Simulation summary

rhombohedral Na3SbSeS3 (R3m, rhombohedral) by DFT (r2SCAN) -> cell volume V (hexagonal axes) 577.0 Å³, number of formula units Z 3
tetragonal LiCa2Pt4Ge3 (P-4m2, tetragonal) by DFT (r2SCAN) -> unit cell volume 182.8 Å³, number of atoms in the cell 10
marcasite-type OsSb2 by revPBE+D3 -> conventional cell volume 126.2 Å³, number of formula units Z 2
AuCu3-type YIn3 (Pm-3m) by DFT (PBEsol) -> cell volume V (Z = 1) 95.21 Å³
orthorhombic La2CdAl3 (Pmm2, orthorhombic) by DFT (r2SCAN) -> volume of the conventional unit cell (Z = 2) 298.6 Å³
orthorhombic BaGe (Cmcm, orthorhombic) by DFT (r2SCAN) -> unit cell volume (Z = 4) 264.8 Å³
cubic ScMgPtAu (F-43m, cubic) by DFT (r2SCAN) -> cell volume V 280.0 Å³, number of atoms in the cell 16, volume per atom 17.50 Å³
rhombohedral KScO2 (R3m, rhombohedral) by DFT (PBEsol) -> unit cell volume (hexagonal axes, 12 atoms) 162.8 Å³
BaMg2Ag9 (I41/amd) by DFT (r2SCAN) -> cell volume (Z = 4) 978.2 Å³, volume per atom 20.38 Å³
trigonal BaSbAsO6 (P312, trigonal) by SevenNet-l3i5+D3(BJ) (machine-learned potential) -> conventional cell volume (9 atoms) 134.3 Å³
tetragonal TbCo2B2 (I4/mmm, tetragonal) by DFT (r2SCAN) (remark: not the ground state) -> volume of the unit cell (Z = 2) 117.6 Å³
stannite-type Cu2ZnGeTe4 by PET-MAD-S 1.6 (machine-learned potential) -> cell volume V 436.4 Å³, number of formula units Z 2
LuMg2Ni (Cmcm) by DFT (r2SCAN) -> unit cell volume 331.2 Å³, number of atoms in the cell 16
alpha-LiAlO2 (R-3m, rhombohedral) by DFT (PBEsol) -> cell volume (hexagonal axes, 12 atoms) 96.51 Å³, volume per atom 8.042 Å³
Sc2Ga2AlN5 (R3m) by DFT (LDA) -> volume of the conventional unit cell (hexagonal axes) 290.5 Å³, number of formula units Z 3
orthorhombic SnSi3C2Ge2 (Cmm2, orthorhombic) by GFN1-xTB (tight binding) -> unit cell volume 260.8 Å³, number of formula units Z 2
aragonite CaCO3 (Pnma) by DFT (r2SCAN) -> conventional cell volume 224.2 Å³, number of formula units Z 4, volume per atom 11.21 Å³
In2AlGa5Sb2As6 (Fmm2) by PET-OMat-S (machine-learned potential) -> cell volume V 1713 Å³, number of formula units Z 4
rhombohedral Sb2Te3 (R-3m, rhombohedral) by PBEsol+D3 -> unit-cell volume (hexagonal axes, Z = 3) 457.0 Å³
rhombohedral NaGd3As2S2 (R-3m, rhombohedral) by r2SCAN+rVV10 -> unit cell volume (hexagonal axes, Z = 6) 1164 Å³
SnHf2SiO8 (Cmmm) by DFT (r2SCAN) -> unit cell volume 266.8 Å³, number of formula units Z 2, volume per atom 11.12 Å³
BaAg2CuTe3 (C2/m) by DFT (PBEsol) -> volume of the unit cell 725.8 Å³, number of atoms in the cell 28
PdHf8Ge4Te8 (R-3m) by DFT (r2SCAN) -> unit-cell volume (hexagonal axes, 63 atoms) 1569 Å³
FeCo2Ni3 (P4mm) by MACE-MPA-0 (machine-learned potential) -> unit-cell volume (Z = 1) 66.75 Å³
tetragonal Zn2SiO4 (I-42d, tetragonal) by PET-MAD-S 1.6 (machine-learned potential) -> unit-cell volume 316.4 Å³, number of formula units Z 4
orthorhombic MgScAlO4 (Imma, orthorhombic) by hybrid DFT (HSE06) -> unit cell volume 298.6 Å³, number of atoms in the cell 28
tetragonal Os4AlSi3 (P4/mmm, tetragonal) by DFT (PBEsol) -> volume of the conventional unit cell (8 atoms) 102.4 Å³, volume per atom 12.80 Å³
tetragonal CsRbPb2F6 (P4/mmm, tetragonal) by DFT (PBEsol) -> unit cell volume (10 atoms) 218.8 Å³
triclinic Cs4Ga4TeSe7 (P1, triclinic) by DFT (r2SCAN) -> volume of the unit cell (16 atoms) 575.7 Å³
tetragonal AgSbF4 (P4/mmm, tetragonal) by DFT (r2SCAN) -> unit-cell volume 87.69 Å³, number of formula units Z 1, volume per atom 14.62 Å³
trigonal Li2YCu2Te4 (P-3m1, trigonal) by optB86b-vdW -> unit cell volume 216.5 Å³, number of formula units Z 1
monoclinic W4Mo (C2/m, monoclinic) by PET-OMAD-S (machine-learned potential) -> cell volume 156.4 Å³, number of atoms in the cell 10, volume per atom 15.64 Å³